zinc aluminate (111)/lead(II) oxide (100) heterointerface | r²SCAN+rVV10 with HSE06 band edges | valence offset (film less substrate): -0.617 eV | conduction offset (film less substrate): 2.52 eV
Pnna SnWO4(100) on P21 HfZrO4(10-2) [ferroelectric hafnia (210)], fit 4 | r²SCAN+rVV10 with HSE06 band edges | valence offset (film less substrate): 2.20 eV | conduction offset (film less substrate): -1.75 eV
Cu3VS4(100)/cubic boron nitride (110) heterointerface | r²SCAN+rVV10 with HSE06 band edges | valence offset (film less substrate): 2.79 eV | conduction offset (film less substrate): -1.00 eV
zinc oxide (11-20)/ScAl3N4(010) [wurtzite (11-20)] heterointerface | r²SCAN+rVV10 with HSE06 band edges | valence offset (film less substrate): -0.34 eV | conduction offset (film less substrate): -2.86 eV
lithium hydride (100)/nickel oxide (100) heterointerface | r²SCAN+rVV10 with HSE06 band edges | valence offset (film less substrate): -0.770 eV | conduction offset (film less substrate): -1.43 eV
rhombohedral copper aluminum oxide (01-12)/titanium dioxide (100) (P42/mnm) heterointerface, coincidence cell 2 | r²SCAN+rVV10 with HSE06 band edges | valence offset (film less substrate): 2.01 eV | conduction offset (film less substrate): 2.13 eV
magnesium aluminate (100)/InGaP2(001) [zincblende (100)] heterointerface, coincidence cell 3 | r²SCAN+rVV10 with HSE06 band edges | valence offset (film less substrate): -3.28 eV | conduction offset (film less substrate): 2.21 eV
potassium zinc fluoride (110)/indium phosphide (110) heterointerface | r²SCAN+rVV10 with HSE06 band edges | valence offset (film less substrate): -3.23 eV | conduction offset (film less substrate): 1.76 eV